Calculated properties

With mBEEF, we obtain for cubic ScY3S4 (Pm-3m) a cell volume of 163.6 Å³ and a number of atoms in the cell of 8.
With r2SCAN+rVV10, we obtain for orthorhombic Al(OH)2F·2H2O (Pnnm) a cell volume (24 atoms) of 179.0 Å³ and a volume per atom of 7.460 Å³.
Calculations on tetragonal AlNaS2 (I-4m2) with DFT (PBEsol) yield a cell volume (Z = 2) of 159.9 Å³ and a volume per atom of 19.98 Å³.
Calculations on Ca2HfZrP4 (P2/m) with hybrid DFT (HSE06) yield a cell volume of 168.3 Å³, a number of formula units Z of 1 and a volume per atom of 21.04 Å³.
With r2SCAN+rVV10, we obtain for monoclinic SnH2F4 (Cc) a cell volume (28 atoms) of 364.6 Å³.
Calculations on monoclinic AgSeO3 (C2/m) with r2SCAN+rVV10 yield a cell volume of 310.4 Å³ and a number of atoms in the cell of 20.
Calculations on Ga3AsP2O12 (C2) with DFT (r2SCAN) yield a cell volume (36 atoms) of 473.1 Å³ and a volume per atom of 13.14 Å³.
Calculations on monoclinic HgPbSrO2ICl (Cm) with hybrid DFT (HSE06) yield a cell volume of 353.6 Å³, a number of atoms in the cell of 14 and a volume per atom of 25.26 Å³.
With LAK, we obtain for tetragonal ZrCaLi2As4 (P4mm) a cell volume (Z = 1) of 156.8 Å³.
Calculations on tetragonal Cu8Ag (I4/mmm) with HSEsol yield a cell volume (18 atoms) of 218.2 Å³.
With r2SCAN+rVV10, we obtain for orthorhombic ordered K0.75Na0.25Te (Immm) a cell volume of 643.8 Å³ and a number of atoms in the cell of 16.
Calculations on PbMn6Te7 (R3m) with DFT (PBEsol) (remark: doubtful) yield a cell volume (hexagonal axes) of 1342 Å³ and a number of formula units Z of 3.
Calculations on monoclinic Ti2La3LiO9 (P2_1/c) with hybrid DFT (HSE06) yield a cell volume (Z = 4) of 730.2 Å³.
Calculations on orthorhombic Pt2Rh3Mo3 (Pmmm) with DFT (r2SCAN) yield a cell volume (8 atoms) of 117.0 Å³.
With GFN1-xTB (tight binding), we obtain for orthorhombic ordered Si0.5Ge0.5 (I2_12_12_1) a cell volume of 369.6 Å³ and a number of atoms in the cell of 16.
With PET-OMat-S (machine-learned potential), we obtain for LiCuAl2S4 (I-4) a cell volume of 307.9 Å³ and a number of formula units Z of 2.